formula, symmetry, theory, result
NaTlBr2Cl2, Cm, PET-OMat-S+D3(BJ) (machine-learned potential), cell volume (12 atoms) 338.3 Å³; volume per atom 28.19 Å³
Cu2SnSeS2, Cc, r²SCANh, conventional cell volume (24 atoms) 503.2 Å³
Ag2Nb(S2)(P2S6), Pnma, r²SCAN, cell volume V (Z = 8) 2247 Å³
Na2Cr2VSe6, C2/m, r²SCAN, volume of the unit cell 486.0 Å³; number of atoms in the cell 22
CuF3, P6322, HSE06, unit-cell volume 87.63 Å³; number of atoms in the cell 8
AuScSe2, R-3m, r²SCAN+rVV10, unit cell volume (hexagonal axes) 307.1 Å³; number of atoms in the cell 12; volume per atom 25.59 Å³
Mn5AgGe4, Cm, r²SCAN, volume of the unit cell 620.4 Å³; number of formula units Z 4
L12 Fe3Ga, Pm-3m, r²SCAN+rVV10, unit cell volume 47.82 Å³; number of formula units Z 1
Li2PbW3O12, P2/c, r²SCAN+U, unit cell volume (36 atoms) 415.1 Å³; volume per atom 11.53 Å³
ZrNiSi, P4/nmm, r²SCAN, cell volume (6 atoms) 90.48 Å³
ordered Ga0.6Al0.4As, I-4m2, PET-MAD-S 1.6 (machine-learned potential), unit cell volume 457.1 Å³; number of atoms in the cell 20; volume per atom 22.86 Å³
MoAu2, Cmcm, r²SCAN, volume of the conventional unit cell (Z = 4) 200.8 Å³
ordered Cs0.25K0.75Br, Im-3m, PBE, unit-cell volume (16 atoms) 573.4 Å³; volume per atom 35.84 Å³
MgLa2GeO6, P4/mmm, PBEsol, unit-cell volume 114.7 Å³; number of atoms in the cell 10
Sc2C3N6, R-3c, PBEsol, "unit cell volume (hexagonal axes, 66 atoms) 883.2 Å³; volume per atom 13.38 Å³"
α-LiZnPO4, -, B3LYP, cell volume (224 atoms) 2773 Å³